Simulation summary

* BiBr<sub>2</sub>LaO<sub>2</sub> (P4mm, No. 99): r²SCAN+rVV10 median energy of the optical transitions 6.623 eV
* Ba<sub>8</sub>Bi<sub>5</sub>Br (I-4, No. 82): r²SCAN+rVV10 mean Bader basin volume (Ba) 31.7 Å³, mean Bader basin volume (Bi) 58.2 Å³, mean Bader basin volume (Br) 44.3 Å³
* LiBaPu2Br8 (P2/m): r²SCAN+rVV10 formation energy -2.0 eV per atom
* Al<sub>2</sub>Rh<sub>5</sub>SnY<sub>2</sub> (P4/mbm, No. 127): DFT-r2SCAN reflectance (450 nm) 41 %, reflectance (550 nm) 56 %, reflectance (633 nm) 59 %, reflectance (650 nm) 59 %
* AgP<sub>2</sub>ScSe<sub>6</sub> (P-31c, No. 163), atomically thin sheet, 2-layer: r²SCAN+D3(BJ) cleavage energy 0.3 J/m²
* IrRhW<sub>2</sub> (Pmmm, No. 47): DFT-r2SCAN states at the Fermi level per eV per atom of its element (W 5d) 0.46, states at the Fermi level per eV per atom of its element (Rh 4d) 0.29, states at the Fermi level per eV per atom of its element (Ir 5d) 0.25
* AlAs<sub>2</sub>GaIn<sub>2</sub>P<sub>2</sub> (Ima2, No. 46): DFT-r2SCAN calculated band gap 1.0 eV
* As<sub>3</sub>Be<sub>2</sub>PSn<sub>2</sub> (C2, No. 5): DFT-r2SCAN mean Bader charge (Be) 1.58 e, mean Bader charge (Sn) 0.85 e, mean Bader charge (As) -1.17 e, mean Bader charge (P) -1.36 e
* LaO<sub>8</sub>P<sub>2</sub>Ti (C2, No. 5): r²SCAN+U shear modulus 47.4 GPa, Young's modulus 120 GPa, Poisson ratio 0.27, density 4.04 g/cm³, hydrostatic bulk modulus 80.2 GPa, universal anisotropy index 0.88
* ZnZr<sub>4</sub> (I4/m, No. 87): DFT-r2SCAN electrons outside the atoms per formula unit 0.02
* Br<sub>4</sub>Cl<sub>2</sub>Cs<sub>2</sub>Hf (C2/m, No. 12): r²SCAN+rVV10 band centre from the valence band top (filled shells, Cl 3p) -1.85 eV
* CoCuNi<sub>6</sub> (P4/mmm, No. 123): DFT-HSE06 calculated band gap 0.0 eV
* Mg<sub>6</sub>Pt<sub>5</sub>Zn (P2/m, No. 10): DFT-r2SCAN states at the Fermi level per eV per atom of its element (Pt 5d) 0.18, states at the Fermi level per eV per atom of its element (Zn 3d) 0.006
* AgCdY<sub>10</sub> (Pmmm, No. 47): DFT-PBEsol volume 29 Å³ per atom
* O<sub>6</sub>PdPtTe<sub>2</sub> (P-1, No. 2): r²SCAN+rVV10 formation energy -0.8 eV per atom
* ZrVB4 (P6/mmm), 2 + 2 superlattice: DFT-PBEsol resistivity from phonons at 300 K (in the basal plane) 9.943 μΩ cm, resistivity from phonons at 300 K (along c) 21.11 μΩ cm, electron-phonon coupling constant λ 0.264, electrons' mean free path at 300 K 13.30 nm